DFT results

1. β-PbO, oxygen-site carbon (C_O), at the chemical potential limit most favorable to the defect: r²SCAN+rVV10 with HSE06 band edges formation energy with Fermi level in mid gap 3.12 eV
2. BiPS4 in Ibca, S on Bi's site, site 8e at 0 0.25 0.11, in the growth that favours it most: r²SCAN+rVV10 with HSE06 band edges (remark: further charges may be stable) formation energy with Fermi level in mid gap 0.72 eV
3. spinel In2MgS4, vacancy on the sulfur sublattice (V_S), at the chemical potential limit most favorable to the defect: r²SCAN with HSE06 band edges (remark: further charges may be stable) formation energy with Fermi level in mid gap 0.88 eV
4. monoclinic AgK2As3Se6 in P2_1/c, No. 14, vacancy on the arsenic sublattice (V_As), 4e position (0.39, 0.17, 0.51), grown under conditions most conducive to this defect: r²SCAN+rVV10 with HSE06 band edges (remark: further charges may be stable) formation energy with Fermi level in mid gap 0.74 eV
5. monoclinic CsOH·3H2O in P2_1/c, No. 14, cesium-site strontium (Sr_Cs), at the chemical potential limit most favorable to the defect: r²SCAN+rVV10 with HSE06 band edges formation energy with Fermi level in mid gap 1.21 eV
6. α-BeI2, beryllium-site aluminum (Al_Be), in equilibrium with the host's decomposition products: r²SCAN+rVV10 with HSE06 band edges formation energy with Fermi level in mid gap 1.04 eV
7. orthorhombic Sr2Si, vacancy on the silicon sublattice (V_Si), at the chemical potential limit most favorable to the defect: r²SCAN with HSE06 band edges (remark: further charges may be stable) formation energy with Fermi level in mid gap 0.29 eV
8. triclinic TiMg4N4 in P-1, No. 2, nitrogen interstitial (N_i), at the chemical potential limit most favorable to the defect: r²SCAN with HSE06 band edges (remark: further charges may be stable) formation energy with Fermi level in mid gap 2.84 eV